First-principles data

r²SCAN with HSE06's shift predicts that Sn$_{0.79}$W$_{0.13}$Ga$_{0.08}$O$_{2.09}$ glass (remark: a learned potential made the glass) has a calculated Tauc-plot optical bandgap of 3.060 eV and a n (λ = 633 nm) of 2.034.
r²SCAN+rVV10 predicts that RuAl(110) (Pm$\bar{3}$m) on NaInS$_{2}$(10$\bar{1}$4) (R$\bar{3}$m), lattice match 2 (remark: this method failed a lab check: work of separation) has a work of separation (WoS) of 1.60 J m-2.
r²SCAN+rVV10 gives tetragonal bismuth oxyiodide (space group P4/nmm) a minimum bismuth–oxygen bond distance d$_{min}$ of 2.34 Å and a minimum bismuth–iodine bond distance d$_{min}$ of 3.37 Å.
r²SCAN+rVV10 gives TiN(001) bonded to rutile-type TiO$_{2}$(101) an interfacial separation of 1.83 Å.
r²SCAN+rVV10 with the gap of HSE06, with independent particles predicts that tetragonal In$_{2}$GeTe (space group I$\bar{4}$2d) has an extinction coefficient k of the film at 365 nm of 1.87 and a n$_{film}$(365 nm) of 3.37.
r²SCAN+U+rVV10 gives triclinic manganese hydrazinium sulfate (Mn(N$_{2}$H$_{5}$)$_{2}$(SO$_{4}$)$_{2}$) (space group P$\bar{1}$) a mean net atomic charge of Mn from Bader analysis of 1.59 e, a mean net atomic charge of N from Bader analysis of -0.81 e, a mean net atomic charge of H from Bader analysis of 0.50 e, a mean net atomic charge of S from Bader analysis of 4.07 e and a mean net atomic charge of O from Bader analysis of -1.43 e.
r2SCAN gives BiCuPtS3 (space group P212121) a bulk-to-shear modulus ratio of 2.68, a v$_{l}$ of 3.73 km/s, a speed of sound (transverse waves) of 1.86 km/s, an average sound velocity of 2.09 km/s, a Debye temperature θ$_{D}$ of 228 K and a κ$_{min}$ of 0.56 W/m·K.
r²SCAN+rVV10 with HSE06 band edges predicts that In(101) on Sc2Si2O7(110) (thortveitite structure) has a Φ$_{Bn}$ of 1.58 eV.
r²SCAN with HSE06 band edges predicts that As on Cr's site in CaCrO4 (space group I41/amd) (remark: further charges may be stable) has an emission FWHM at 300 K for electron capture in charge state 0 of 0.60 eV.
r²SCAN+rVV10 gives rhombohedral Ca$_{2}$TeSe (space group R$\bar{3}$m) (at a temperature of 300 K) a 3rd-order/2nd-order force ratio in percent for thermal displacements with classical statistics of 19, a percentage contribution of four-phonon processes to the scattering of heat-carrying phonons of 9 and a tunnelling contribution as a percentage of thermal conductivity of 1.
r2SCAN gives rhombohedral Ba$_{2}$Mg$_{12}$In$_{5}$ (space group R$\bar{3}$m) a volume per atom of 26.1 Å^3/atom.
r2SCAN gives orthorhombic LaPdGa$_{2}$Si (space group Imm2) (remark: metallic, and in good metals electrons carry most of the heat) a PBEsol Wiedemann-Franz electronic thermal conductivity κ$_{el}$ at 300 K of 25 W/m·K, a bulk-to-shear modulus ratio of 2.15, a v$_{l}$ of 4.78 km/s, a speed of sound (transverse waves) of 2.56 km/s, an average sound velocity of 2.86 km/s, a Debye temperature θ$_{D}$ of 319 K and a κ$_{min}$ of 0.77 W/m·K.
r2SCAN gives tetragonal ZrTiPd$_{6}$ (space group P4/mmm) an E$_{form}$ of -0.73 eV atom⁻¹.
r²SCAN+rVV10 predicts that cubic terbium antimonide (TbSb) (space group Fm$\bar{3}$m) has a DOS at the Fermi level (SOC included) of 0.12 per eV per atom.
LDA gives hexagonal calcium ruthenium trioxide (CaRuO$_{3}$) (space group P6$_{3}$22) a DOS within ~0.4 eV of E$_{F}$ of 0.554 states/eV per atom.
r²SCAN+SOC predicts that monoclinic HfZrW$_{2}$C$_{4}$ (space group P2/m) has an E$_{form}$ of -0.53 eV atom⁻¹.